Within PBEsol+DMFT, Ni₅PtCu₄Ga₂ (space group C2/m) is found to have a Sommerfeld constant of 21.02 mJ/(mol K²).

Within PBEsol+DMFT, HfTi2Zn3 (space group P4/mmm) is found to have a Sommerfeld constant of 3.366 mJ/(mol K²).

WCo₅ (space group Cmmm) (under biaxial strain of +1.2% in the (001) plane) was studied in PBEsol+DMFT, where its Sommerfeld constant equals 36.468 mJ/(mol K²).

C6H8Cl6Cu2N4 (space group P-1) (-2.4% biaxial strain in the (001) plane, other dimensions held) was studied in PBEsol+DMFT (remark: not the ground state), where its Sommerfeld constant equals 28.03 mJ/(mol K²).

Sc2Co3In (space group P63/mmc) was studied in PBEsol+DMFT, where its Sommerfeld constant equals 30.846 mJ/(mol K²).

ScNiAl₂ (space group Cmcm) was studied in PBEsol+DMFT, where its Sommerfeld constant equals 4.476 mJ/(mol K²).

Ni₆AgAl₂ (space group Fmmm) was studied in PBEsol+DMFT, where its Sommerfeld constant equals 24.345 mJ/(mol K²).

Within PBEsol+DMFT, FeAlGe (space group P4/nmm) is found to have a Sommerfeld constant of 5.142 mJ/(mol K²).

Within PBEsol+DMFT, Ni5GaSe2 (space group I4/mmm) (-3% biaxial strain in the (001) plane, other dimensions held) is found to have a Sommerfeld constant of 11.472 mJ/(mol K²).

Within PBEsol+DMFT, Ta₄Mo (space group I4/m) is found to have a Sommerfeld constant of 13.095 mJ/(mol K²).

Within PBEsol+DMFT, ScTiSnN (space group P3̄m1) is found to have a Sommerfeld constant of 4.280 mJ/(mol K²).

Within PBEsol+DMFT, VZrPtS₆ (space group P3m1) (lattice parameters set to HfZrPtS₆ values) is found to have a Sommerfeld constant of 63.702 mJ/(mol K²).

Zr₂Ru₃PdSi₃ (space group Amm2) was studied in PBEsol+DMFT, where its Sommerfeld constant equals 17.613 mJ/(mol K²).

Sc₃AgRh₂Ge₃ (space group Amm2) was studied in PBEsol+DMFT, where its Sommerfeld constant equals 10.719 mJ/(mol K²).

TaIrCo4 (space group F-43m) was studied in PBEsol+DMFT, where its Sommerfeld constant equals 81.78 mJ/(mol K²).

The (010) surface of MgRh3In2 (space group Cmmm) (13.4 Å film) was studied in PBEsol+DMFT, where its Sommerfeld constant equals 6.114 mJ/(mol K²).

Within PBEsol+DMFT, ZrNiGe₂ (space group P4/nmm) is found to have a Sommerfeld constant of 6.012 mJ/(mol K²).

Ti4InSiC2 (space group P-6m2) was studied in PBEsol+DMFT, where its Sommerfeld constant equals 7.592 mJ/(mol K²).

Ti2Mo2C3 (space group I4/mmm) was studied in PBEsol+DMFT, where its Sommerfeld constant equals 9.814 mJ/(mol K²).

Within PBEsol+DMFT, RuPdSi (space group F4̄3m) is found to have a Sommerfeld constant of 6.267 mJ/(mol K²).

Within PBEsol+DMFT, Hf₃TiZr₄O₄ (space group P3m1) is found to have a Sommerfeld constant of 8.32 mJ/(mol K²).

WRuCoIr (space group Pmmm) was studied in PBEsol+DMFT, where its Sommerfeld constant equals 5.092 mJ/(mol K²).

MgTaCoAu (space group P4mm) was studied in PBEsol+DMFT, where its Sommerfeld constant equals 9.240 mJ/(mol K²).

anti-CdI2-type dititanium oxide (Ti2O) (ε = -3% along [11̄00], all other strain components zero) was studied in PBEsol+DMFT, where its Sommerfeld constant equals 3.108 mJ/(mol K²).